BaPo in Fm-3m, temperature: 300 by Boltzmann equation in r²SCAN => r2SCAN direction-averaged lattice thermal conductivity κ_L at 300 K 5.58 W/(m·K), smallest principal value of the lattice thermal conductivity tensor at 300 K from the Boltzmann transport equation with r²SCAN 5.58 W/(m·K), κ_L anisotropy (max/min) at 300 K from the r²SCAN phonon BTE 1.00, mean fractional phonon linewidth at T = 300 K from r²SCAN Boltzmann transport calculations 1.10 %, ratio of coherence conductivity κ_c to total lattice thermal conductivity κ_L at 300 K (BTE with the r2SCAN functional) 1.00 %
ordered Cs₂Ga₀.₅Al₀.₅Bi₂ in P2₁/m, #11, temperature: 300 by Boltzmann equation in r²SCAN => r2SCAN direction-averaged lattice thermal conductivity κ_L at 300 K 0.32 W/(m·K), smallest principal value of the lattice thermal conductivity tensor at 300 K from the Boltzmann transport equation with r²SCAN 0.24 W/(m·K), κ_L anisotropy (max/min) at 300 K from the r²SCAN phonon BTE 1.68, mean fractional phonon linewidth at T = 300 K from r²SCAN Boltzmann transport calculations 3.57 %, ratio of coherence conductivity κ_c to total lattice thermal conductivity κ_L at 300 K (BTE with the r2SCAN functional) 16.23 %
TiC₂O₆ in Pa3̄, #205, temperature: 300 by Boltzmann equation in r²SCAN => r2SCAN direction-averaged lattice thermal conductivity κ_L at 300 K 1.4 W/(m·K), smallest principal value of the lattice thermal conductivity tensor at 300 K from the Boltzmann transport equation with r²SCAN 1.40 W/(m·K), κ_L anisotropy (max/min) at 300 K from the r²SCAN phonon BTE 1.00, mean fractional phonon linewidth at T = 300 K from r²SCAN Boltzmann transport calculations 6.20 %, ratio of coherence conductivity κ_c to total lattice thermal conductivity κ_L at 300 K (BTE with the r2SCAN functional) 44.00 %